Within r2SCAN meta-GGA, NaMoIn2F6 in P4/mmm is found to have a volume of the conventional unit cell (Z = 1) of 158.7 Å³ and a volume per atom of 15.87 Å³. Within GGA-PBE, rocksalt HfN in Fm-3m is found to have a unit-cell volume of 92.64 Å³ and a number of atoms in the cell of 8. Within GGA-PBEsol, Ti$_{4}$WNi$_{3}$ in P4/mmm is found to have a unit cell volume of 110.0 Å³, a number of formula units Z of 1 and a volume per atom of 13.75 Å³. Na$_{2}$SeO in P-6m2 was studied in GGA-PBE, where its conventional cell volume equals 158.3 Å³ and its number of formula units Z equals 2. Within r2SCAN+rVV10, Ag$_{2}$ZnCl$_{6}$ in C2/m is found to have a volume of the conventional unit cell of 412.0 Å³ and a number of atoms in the cell of 18. Cs$_{2}$CdPbBr$_{6}$ in Fm-3m was studied in PET-OMat-S (machine-learned potential), where its unit cell volume equals 1565 Å³ and its number of formula units Z equals 4. K$_{2}$MgZnF$_{6}$ in P4/mmm was studied in HSE06 hybrid DFT, where its cell volume equals 132.1 Å³ and its number of formula units Z equals 1. Within HSEsol, KScCl$_{3}$ in P6$_{3}$/mmc is found to have a unit cell volume (10 atoms) of 259.3 Å³. MgMn2P2 in P-3m1 was studied in r2SCAN meta-GGA, where its unit-cell volume equals 86.90 Å³, its number of formula units Z equals 1 and its volume per atom equals 17.38 Å³. Within r2SCAN+rVV10, LiSnBr3 in P63 is found to have a unit cell volume of 288.3 Å³, a number of atoms in the cell of 10 and a volume per atom of 28.83 Å³. Within DFT-LDA, Mg2NiZn3 in R-3m is found to have a conventional cell volume (hexagonal axes, 18 atoms) of 256.7 Å³. Within DFT-LDA, Lu$_{2}$GaInO$_{6}$ in P-6m2 is found to have a conventional cell volume of 125.0 Å³ and a number of formula units Z of 1.